First-principles data

compound	space group	case	theory	remark	result
Ba2SmZrO6	C2/m	-	HSE06	-	effective mass of electrons 1.80 m_e
Ti3SiN4	Pm-3m	-	r2SCAN	-	average Bader volume of Ti 7.7 Å3; average Bader volume of Si 6.6 Å3; average Bader volume of N 11.5 Å3
MgHgSn2P4	I-4, #82	vanadium on the tin site, Wyckoff position 2d (0, 0.5, 0.75), growth conditions most favorable for the defect	r2SCAN+rVV10 with HSE06 band edges	-	ΔE_f(q = +1) with the Fermi energy at the VBM 1.50 eV; ΔE_f(q = 0) with the Fermi energy at the VBM 1.78 eV; ΔE_f(q = -1) with the Fermi energy at the VBM 2.54 eV; ΔE_f(q = -2) with the Fermi energy at the VBM 4.57 eV
BaAu2F8	I-4, #82	hole carriers	HSE06+SOC	The holes are so heavy that they may hop rather than move in bands, which the calculation assumes	(S²σ/τ)_max at room temperature 1.7 ×10¹⁰ W/(m K² s); (S²σ/τ)_max at T = 600 K 1.4 ×10¹⁰ W/(m K² s); (S²σ/τ)_max at T = 900 K 1.2 ×10¹⁰ W/(m K² s)
film of α-Al(100) on delafossite CuCrO2(1-102)	-	-	r2SCAN+rVV10 with HSE06 band edges	this method failed a lab check: a barrier's change between two metals on one substrate	Schottky barrier Φ_n 1.75 eV; Schottky barrier Φ_p 1.51 eV
Ca5SnTe6	C2/m, #12	-	r2SCAN+rVV10 shifted to the HSE06 gap	-	calculated absorption edge offset above E_g 0.58 eV; direct absorption onset at α = 10 μm⁻¹ 3.24 eV; linear absorption coefficient (direct transitions, 589 nm) 0.00 per μm; theoretical maximum power conversion efficiency of a 0.5 μm thick solar cell from direct absorption 5.3 %
CuAg2SnTe4	I-42m	-	r2SCAN	without LO-TO splitting	highest Γ-point phonon frequency 175 cm^-1
K2C2N8·2H2O	P21/c, #14	-	r2SCAN+rVV10	-	theoretical density 2.03 g/cc; signed distance to the hull of all other phases (positive above) 174 meV atom⁻¹; atomization energy per atom 4.40 eV/atom